DFT results

SmCoGa5 in P4/mmm by DFT-r2SCAN → ΔEf -0.45 eV atom⁻¹
Fe23O25 in P-1 by r2SCAN+U → bulk modulus 170 GPa [experiment: Fe0.92O (alloy, NaCl structure (B1), Fm-3m): bulk modulus = 147 GPa (298 K, isothermal, hydrostatic in neon, pressure derivative fixed at 4, x-ray diffraction compression)]